Computed values

Within r²SCAN shifted to the HSE06 gap, cubic perovskite strontium metasilicate is found to have an onset of direct absorption at 10 per μm of 8.49 eV, a direct absorption at 589 nm of 0.00 per μm and an efficiency of an ideal solar cell 0.5 μm thick by direct absorption of 0.0 %. K2Li2TiS4 (C222) was studied in SevenNet-0 (machine-learned potential), where its lowest optical phonon at the zone centre (negative if imaginary) equals 25.46 cm⁻¹. C11H17N3O4S (P-1, No. 2) was studied in r²SCAN+rVV10, where its mean Bader charge (C) equals 0.41 e, its mean Bader charge (H) equals 0.20 e, its mean Bader charge (O) equals -1.18 e, its mean Bader charge (N) equals -1.00 e and its mean Bader charge (S) equals -0.15 e. orthorhombic AlGaN2 (010) on bcc Ta (100) was studied in r²SCAN+rVV10 (remark: this method missed its lab check), where its electronic permittivity of the film along the normal equals 4.76. Ba3Sb (P21/m) was studied in r²SCAN+rVV10, where its computed layer band gap equals 0.00 eV. Electrons in the conduction band of AgHg2InTe4 (I-42m, No. 121) was studied in r²SCAN with spin–orbit coupling (remark: The undoped crystal's own electrons and holes change the coefficient by 10 μV/K or more up to 10¹⁸ per cm³ at 300 K, up to 10¹⁸ at 600 K and up to 10¹⁹ at 900 K, and the second set's often at heavier doping and lower temperature too. Those values hang on the gap, and on giving electrons and holes the same relaxation time. r2SCAN usually makes a gap too narrow. HSE06 gives these bands a gap of 0.25 eV), where its highest power factor over relaxation time (300 K) equals 0.53 ×10¹⁰ W/(m K² s), its highest power factor over relaxation time (600 K) equals 2.3 ×10¹⁰ W/(m K² s) and its highest power factor over relaxation time (900 K) equals 6.2 ×10¹⁰ W/(m K² s). Pb3(AsO4)2 (lead(II) arsenate) (C2/c, No. 15) was studied in r²SCAN's bands fitted to HSE06's (with spin-orbit coupling), where its band gap of the bands used, in HSE06 with spin-orbit coupling equals 4.07 eV. The Y-H pair (Y(Zr)–H(i)) in monoclinic zirconia (P2_1/c, No. 14) was studied in HSE06 (remark: the host may rearrange around Y_Zr(+1)), where its binding energy (positive if they attract) (Fermi level at the host's own trapped hole's level) equals 0.08 eV. Within r²SCAN+rVV10 with HSE06 band edges, fcc Pt (111) deposited on rhombohedral InBO3 (10-11), coincidence cell 2 (remark: this method failed a lab check: a barrier's change between two metals on one substrate) is found to have an electron barrier of 1.88 eV and a hole barrier of 2.88 eV. Within HSE06, NiRhTaO6 (P4_2nm, No. 102) is found to have a sizes of the largest moments within atomic spheres (Ni) of 1.66 μB, a sizes of the largest moments within atomic spheres (Rh) of 0.90 μB and a sizes of the largest moments within atomic spheres (O) of 0.13 μB. Within r2SCAN, GeRuSiO6 (P21) is found to have a volume of 11 Å³ per atom. Within r2SCAN, Y3NiAu (C2/m, No. 12) is found to have a net magnetic moment of 0.1 μB per atom.